Simulation summary

compound; space group; system; functional; result
Zr3CoIr2Ga2Al; Amm2; -; r²SCAN; "distance to the convex hull 17 meV/atom; cohesive energy (E_coh) 5.85 eV/atom; Fermi-level density of states 0.47 per eV per atom; bare Sommerfeld coefficient 9.90 mJ/(mol K²); mass density 9.80 g cm⁻³; heat of formation with spin-orbit effects included -0.814 eV/atom"
Rh5NiAl4; P4/mmm; (110) surface, 4.2 Å thin film; PBEsol+DMFT; coefficient of the T-linear term in the electronic heat capacity 27.91 mJ/(mol K²)
Sc3BO6; Pnma; -; r2SCAN, harmonic, at constant volume; isochoric heat capacity at 298 K from r2SCAN harmonic lattice dynamics 170 J/(mol K)
YbGaAl; P63/mmc; -; r²SCAN; "distance to the convex hull 39 meV/atom; cohesive energy (E_coh) 3.36 eV/atom; Fermi-level density of states 0.66 per eV per atom; bare Sommerfeld coefficient 4.65 mJ/(mol K²); mass density 7.33 g cm⁻³; heat of formation with spin-orbit effects included -0.552 eV/atom"